{"formula": "SnSiSe3", "sg": "P21/c, no. 14", "case": "nitrogen atom occupying a selenium lattice site (N(Se)), crystallographic site 4e at (0.51, 0.72, 0.81), synthesis conditions most favoring the defect", "xc": "r2SCAN+rVV10 with HSE06 band edges", "remark": "further charges may be stable", "formation energy at the VBM for charge state 0 [eV]": 2.35, "formation energy at the VBM for charge state -1 [eV]": 2.67}
{"formula": "ZnMgSe2", "sg": "R3m, no. 160", "case": "lithium atom occupying a zinc lattice site (Li(Zn)), growth conditions giving the lowest defect formation energy", "xc": "r2SCAN+rVV10 with HSE06 band edges", "remark": "further charges may be stable", "formation energy at the VBM for charge state +1 [eV]": 1.61, "formation energy at the VBM for charge state 0 [eV]": 0.99, "formation energy at the VBM for charge state -1 [eV]": 1.57}
{"formula": "GaBaF5", "sg": "P212121, no. 19", "case": "fluorine self-interstitial (F(i)), growth conditions giving the lowest defect formation energy", "xc": "r2SCAN with HSE06 band edges", "formation energy at the VBM for charge state +1 [eV]": 0.55, "formation energy at the VBM for charge state 0 [eV]": 2.10, "formation energy at the VBM for charge state -1 [eV]": 5.34}
{"formula": "alpha-alumina", "sg": "R-3c, no. 167", "case": "nitrogen in an interstitial position (N(i)), growth conditions giving the lowest defect formation energy", "xc": "r2SCAN with HSE06 band edges", "remark": "further charges may be stable", "formation energy at the VBM for charge state +2 [eV]": 3.96, "formation energy at the VBM for charge state +1 [eV]": 6.18, "formation energy at the VBM for charge state 0 [eV]": 8.24, "formation energy at the VBM for charge state -1 [eV]": 12.20, "formation energy at the VBM for charge state -2 [eV]": 18.80}
{"formula": "Ag2TeS3", "sg": "Cc", "case": "interstitial S, in the growth that favours it most", "xc": "r2SCAN with HSE06 band edges", "formation energy at the VBM for charge state +2 [eV]": 0.20, "formation energy at the VBM for charge state +1 [eV]": 0.38, "formation energy at the VBM for charge state 0 [eV]": 1.15, "formation energy at the VBM for charge state -1 [eV]": 2.68, "formation energy at the VBM for charge state -2 [eV]": 4.87}
{"formula": "monoclinic gallium(III) selenide", "case": "nitrogen atom occupying a selenium lattice site (N(Se)), 4a site (0.16, 0.08, 0.38), most favorable growth conditions for the defect", "xc": "r2SCAN with HSE06 band edges", "remark": "further charges may be stable", "formation energy at the VBM for charge state 0 [eV]": 2.55, "formation energy at the VBM for charge state -1 [eV]": 2.84}
{"formula": "Zn3MgO4", "sg": "Pmn21, no. 31", "case": "magnesium self-interstitial (Mg(i)), growth conditions giving the lowest defect formation energy", "xc": "r2SCAN with HSE06 band edges", "remark": "further charges may be stable", "formation energy at the VBM for charge state +2 [eV]": -2.08, "formation energy at the VBM for charge state +1 [eV]": 0.89, "formation energy at the VBM for charge state 0 [eV]": 4.04}
{"formula": "tetragonal β-bismuth oxide", "case": "vacancy on the oxygen sublattice (V(O)), crystallographic site 8e at (0.18, 0.21, 0.55), synthesis conditions most favoring the defect", "xc": "r2SCAN with HSE06 band edges", "remark": "further charges may be stable", "formation energy at the VBM for charge state +2 [eV]": -3.79, "formation energy at the VBM for charge state 0 [eV]": 1.34}
{"formula": "MgSrP3O2N5", "sg": "P21/c, no. 14", "case": "fluorine atom occupying an oxygen lattice site (F(O)), crystallographic site 4e at (0.28, 0.55, 0.45), synthesis conditions most favoring the defect", "xc": "r2SCAN with HSE06 band edges", "formation energy at the VBM for charge state 0 [eV]": 2.27, "formation energy at the VBM for charge state -1 [eV]": 5.10}
{"formula": "Cu2Al2Te3S", "sg": "C2", "case": "Mg on Al's site, in the growth that favours it most", "xc": "r2SCAN+rVV10 with HSE06 band edges", "formation energy at the VBM for charge state 0 [eV]": 1.23, "formation energy at the VBM for charge state -1 [eV]": 1.29}
{"formula": "olivine magnesium orthogermanate", "case": "nitrogen atom occupying an oxygen lattice site (N(O)), 4c site at fractional coordinates (0.41, 0.25, 0.29), growth optimized for forming this defect", "xc": "r2SCAN with HSE06 band edges", "formation energy at the VBM for charge state +1 [eV]": 2.34, "formation energy at the VBM for charge state 0 [eV]": 3.44, "formation energy at the VBM for charge state -1 [eV]": 6.21}
{"formula": "γ-lithium metaborate", "case": "manganese atom occupying a lithium lattice site (Mn(Li)), growth conditions giving the lowest defect formation energy", "xc": "r2SCAN with HSE06 band edges", "remark": "further charges may be stable", "formation energy at the VBM for charge state -3 [eV]": 26.90, "formation energy at the VBM for charge state -4 [eV]": 35.40}
{"formula": "AgZn2InS4", "sg": "I-42m", "case": "Li on Zn's site, in the growth that favours it most", "xc": "r2SCAN with HSE06 band edges", "remark": "further charges may be stable", "formation energy at the VBM for charge state -1 [eV]": 1.25}
{"formula": "trigonal yttrium oxysulfide", "case": "sulfur-on-oxygen antisite defect (S(O)), growth conditions giving the lowest defect formation energy", "xc": "r2SCAN with HSE06 band edges", "formation energy at the VBM for charge state +2 [eV]": 1.13, "formation energy at the VBM for charge state +1 [eV]": 1.13, "formation energy at the VBM for charge state 0 [eV]": 1.72, "formation energy at the VBM for charge state -1 [eV]": 5.72, "formation energy at the VBM for charge state -2 [eV]": 9.96}
{"formula": "MoTeO6", "sg": "R-3", "case": "F on O's site, in equilibrium with the phases into which the crystal would decompose", "xc": "r2SCAN with HSE06 band edges", "formation energy at the VBM for charge state +1 [eV]": -2.15, "formation energy at the VBM for charge state -1 [eV]": 3.26}
{"formula": "Cs2NaErCl6", "sg": "Fm-3m", "case": "Er vacancy, in the growth that favours it most", "xc": "r2SCAN+rVV10 with HSE06 band edges", "remark": "further charges may be stable", "formation energy at the VBM for charge state +3 [eV]": 1.67, "formation energy at the VBM for charge state +2 [eV]": 2.11, "formation energy at the VBM for charge state +1 [eV]": 2.42, "formation energy at the VBM for charge state 0 [eV]": 4.41, "formation energy at the VBM for charge state -1 [eV]": 6.30, "formation energy at the VBM for charge state -2 [eV]": 8.24}
{"formula": "Bi2CaBa2", "sg": "Cmc21, no. 36", "case": "carbon atom occupying a bismuth lattice site (C(Bi)), 4a site (0, 0.18, 0.74), most favorable growth conditions for the defect", "xc": "r2SCAN+rVV10 with HSE06 band edges", "formation energy at the VBM for charge state 0 [eV]": 3.27, "formation energy at the VBM for charge state -1 [eV]": 4.08}
{"formula": "beta-GaSe", "sg": "P63/mmc", "case": "Se vacancy, in the growth that favours it most", "xc": "r2SCAN+rVV10 with HSE06 band edges", "formation energy at the VBM for charge state +2 [eV]": 2.42, "formation energy at the VBM for charge state +1 [eV]": 2.13, "formation energy at the VBM for charge state 0 [eV]": 1.73, "formation energy at the VBM for charge state -1 [eV]": 2.81, "formation energy at the VBM for charge state -2 [eV]": 4.28}
{"formula": "MgBi2O4", "sg": "C2/m, no. 12", "case": "bismuth self-interstitial (Bi(i)), growth conditions giving the lowest defect formation energy", "xc": "r2SCAN with HSE06 band edges", "formation energy at the VBM for charge state +3 [eV]": -3.13, "formation energy at the VBM for charge state +1 [eV]": 2.24, "formation energy at the VBM for charge state 0 [eV]": 4.62, "formation energy at the VBM for charge state -1 [eV]": 6.90, "formation energy at the VBM for charge state -2 [eV]": 10.57}
{"formula": "chalcopyrite silver indium telluride", "case": "hydrogen in an interstitial position (H(i)), growth conditions giving the lowest defect formation energy", "xc": "r2SCAN+rVV10 with HSE06 band edges", "formation energy at the VBM for charge state +1 [eV]": 1.19, "formation energy at the VBM for charge state -1 [eV]": 2.69}
{"formula": "calcium magnesium metasilicate diopside", "case": "fluorine atom occupying an oxygen lattice site (F(O)), Wyckoff position 8f (0.14, 0.25, 0.68), at the chemical potential limit most favorable to the defect", "xc": "r2SCAN with HSE06 band edges", "formation energy at the VBM for charge state +1 [eV]": -3.18, "formation energy at the VBM for charge state 0 [eV]": 3.03, "formation energy at the VBM for charge state -1 [eV]": 8.14}
{"formula": "CaZrV2O8", "sg": "I-4m2", "case": "Zr vacancy, in the growth that favours it most", "xc": "r2SCAN with HSE06 band edges", "remark": "further charges may be stable", "formation energy at the VBM for charge state +2 [eV]": 6.11, "formation energy at the VBM for charge state +1 [eV]": 6.72, "formation energy at the VBM for charge state 0 [eV]": 7.83, "formation energy at the VBM for charge state -1 [eV]": 9.29, "formation energy at the VBM for charge state -2 [eV]": 11.11, "formation energy at the VBM for charge state -3 [eV]": 12.86}
{"formula": "BaNO3Cl", "sg": "Pnma, no. 62", "case": "potassium atom occupying a barium lattice site (K(Ba)), chemical potential limit: equilibrium with host decomposition phases", "xc": "r2SCAN with HSE06 band edges", "remark": "further charges may be stable", "formation energy at the VBM for charge state 0 [eV]": 1.73, "formation energy at the VBM for charge state -1 [eV]": 3.52}
{"formula": "Sr2TeF2", "sg": "I4/mmm, no. 139", "case": "nitrogen atom occupying a tellurium lattice site (N(Te)), growth conditions giving the lowest defect formation energy", "xc": "r2SCAN with HSE06 band edges", "formation energy at the VBM for charge state +3 [eV]": 1.27, "formation energy at the VBM for charge state 0 [eV]": 2.66, "formation energy at the VBM for charge state -1 [eV]": 4.36}